Computed values

amorphous Al<sub>0.9</sub>Ga<sub>0.1</sub>O<sub>1.5</sub> on 4H-SiC by r2SCAN with hybrid band edges (remark: a learned potential made the glass; this method failed a lab check: barrier for electrons) -> electron barrier 0.46 eV
ScCu/β-Ga<sub>2</sub>O<sub>3</sub>(001) Schottky contact by r2SCAN with HSE06 band edges (remark: this method failed its lab check) -> electron barrier -0.18 eV, hole barrier 4.37 eV
Cr<sub>3</sub>C(010) contact to AcCl<sub>3</sub>(10-10) by r2SCAN+rVV10 with HSE06 band edges (remark: this method failed a lab check: a barrier's change between two metals on one substrate) -> electron barrier 1.61 eV, hole barrier 4.66 eV
Zr<sub>5</sub>Si<sub>3</sub>/ZnSe(110) Schottky contact by r2SCAN with HSE06 band edges (remark: this method failed a lab check: a barrier's change between two contacts on one III–V crystal; this method failed a lab check: a barrier's change between two nitrides or other such compounds on Si or Ge) -> electron barrier 0.25 eV, hole barrier 2.04 eV
Au/AlP(001) Schottky contact by r2SCAN with HSE06 band edges (remark: this method failed a lab check: a barrier's change between two contacts on one III–V crystal; this method failed a lab check: a barrier's change between two nitrides or other such compounds on Si or Ge) -> electron barrier 0.985 eV, hole barrier 1.27 eV
P-3m1 PtSe2(0001) on Fm-3m Xe(111) by r2SCAN+rVV10 with HSE06 band edges (remark: this method failed a lab check: a barrier's change between two metals on one substrate) -> electron barrier 3.83 eV, hole barrier 3.14 eV
F-43m NiMnSb(111) on P21/c Bi2O3(10-1) by r2SCAN+rVV10 with HSE06 band edges (remark: this method failed a lab check: a barrier's change between two metals on one substrate) -> electron barrier 1.20 eV, hole barrier 1.86 eV
Sn/InGaP<sub>2</sub>(110) Schottky contact by r2SCAN with HSE06 band edges (remark: this method failed a lab check: a barrier's change between two contacts on one III–V crystal; this method failed a lab check: a barrier's change between two nitrides or other such compounds on Si or Ge) -> electron barrier 0.874 eV, hole barrier 0.859 eV
amorphous Si<sub>0.4</sub>Ge<sub>0.6</sub>O<sub>2</sub> on InGaP<sub>2</sub> by r2SCAN with hybrid band edges (remark: a learned potential made the glass; this method failed its lab check) -> electron barrier 2.115 eV, hole barrier 3.945 eV
Pt(111) on Sc2Si2O7(110) (thortveitite structure) by r2SCAN+rVV10 with HSE06 band edges -> electron barrier 2.82 eV
TiRu on GaAs(110) by r2SCAN with HSE06 band edges (remark: this method failed its lab check) -> electron barrier 0.40 eV, hole barrier 0.82 eV
Sb(0001) on LiGaO2(010) (β-NaFeO2 structure) by r2SCAN+rVV10 with HSE06 band edges -> electron barrier 1.75 eV
Ni<sub>3</sub>P(100) contact to InP(110) by r2SCAN+rVV10 with HSE06 band edges (remark: this method failed a lab check: a barrier's change between two metals on one substrate) -> electron barrier 0.46 eV, hole barrier 0.92 eV
RuAl(100) contact to Rb<sub>2</sub>P<sub>3</sub>(111) by r2SCAN+rVV10 with HSE06 band edges (remark: this method failed a lab check: a barrier's change between two metals on one substrate) -> electron barrier 0.297 eV, hole barrier 1.06 eV
Re(0001) on Y2SiO5(001) (X2 oxyorthosilicate structure) by r2SCAN+rVV10 with HSE06 band edges -> electron barrier 2.80 eV
TiN(100) contact to KSmS<sub>2</sub>(10-14) by r2SCAN+rVV10 with HSE06 band edges (remark: this method failed a lab check: a barrier's change between two metals on one substrate; 4f levels left out) -> electron barrier 0.402 eV, hole barrier 2.69 eV
VPd<sub>2</sub>/Si(110) Schottky contact by r2SCAN with HSE06 band edges (remark: this method failed its lab check) -> electron barrier 0.63 eV, hole barrier 0.49 eV
ScRh/CdS(10-10) Schottky contact by r2SCAN with HSE06 band edges (remark: this method failed its lab check) -> electron barrier 0.03 eV, hole barrier 2.14 eV
ML WSe<sub>2</sub> in contact with Pd(100) by r2SCAN+rVV10 with HSE06 band edges (remark: this method failed a lab check: a barrier's change between two contacts, against spectra) -> electron barrier 1.089 eV, hole barrier 0.66 eV
Au(110) contact to RbTmS<sub>2</sub>(10-14) by r2SCAN+rVV10 with HSE06 band edges (remark: this method failed a lab check: a barrier's change between two metals on one substrate; 4f levels left out) -> electron barrier 1.06 eV, hole barrier 2.12 eV
amorphous Ti<sub>0.8</sub>Tb<sub>0.2</sub>O<sub>1.38</sub>N<sub>0.35</sub> on 4H-SiC by r2SCAN with hybrid band edges (remark: a learned potential made the glass; this method failed a lab check: barrier for electrons; 4f levels left out) -> electron barrier -0.662 eV
TiIr<sub>3</sub>/InP(100) Schottky contact by r2SCAN with HSE06 band edges (remark: this method failed its lab check) -> electron barrier 0.44 eV, hole barrier 0.90 eV
Ru(0001) on Na2O(111) (antifluorite structure) by r2SCAN+rVV10 with HSE06 band edges -> electron barrier 2.56 eV
MoP(0001) contact to Ba<sub>3</sub>MgNb<sub>2</sub>O<sub>9</sub>(0001) by r2SCAN+rVV10 with HSE06 band edges (remark: this method failed a lab check: a barrier's change between two metals on one substrate) -> electron barrier 0.254 eV, hole barrier 4.00 eV
SrSi/SiGe(110) Schottky contact by r2SCAN with HSE06 band edges -> electron barrier 0.64 eV, hole barrier 0.40 eV
amorphous B<sub>0.9</sub>Sc<sub>0.1</sub>O<sub>1.5</sub> on GaN by r2SCAN with hybrid band edges (remark: a learned potential made the glass; this method failed a lab check: barrier for electrons) -> electron barrier 4.536 eV
Nb3Ge on 4H-SiC(000-1) by r2SCAN with HSE06 band edges (remark: this method failed its lab check) -> electron barrier 1.35 eV, hole barrier 1.79 eV
Y<sub>3</sub>Ge<sub>5</sub>/AlGaN<sub>2</sub>(10-10) Schottky contact by r2SCAN with HSE06 band edges (remark: this method failed its lab check) -> electron barrier 1.60 eV, hole barrier 2.58 eV
TiIr<sub>3</sub>/CdSe(000-1) Schottky contact by r2SCAN with HSE06 band edges (remark: this method failed its lab check) -> electron barrier 0.43 eV, hole barrier 0.99 eV
DyH<sub>2</sub>(111) contact to hexagonal Si<sub>3</sub>N<sub>4</sub>(0001) by r2SCAN+rVV10 with HSE06 band edges (remark: this method failed a lab check: a barrier's change between two metals on one substrate; 4f levels left out) -> electron barrier 4.24 eV, hole barrier 1.55 eV
SrHg(110) contact to AlGaN<sub>2</sub>(100) [wurtzite (11-20)] by r2SCAN+rVV10 with HSE06 band edges (remark: this method failed a lab check: a barrier's change between two metals on one substrate) -> electron barrier 1.66 eV, hole barrier 2.72 eV
Ru(0001) contact to PbO(100) by r2SCAN+rVV10 with HSE06 band edges (remark: this method failed a lab check: a barrier's change between two metals on one substrate) -> electron barrier 0.654 eV, hole barrier 2.25 eV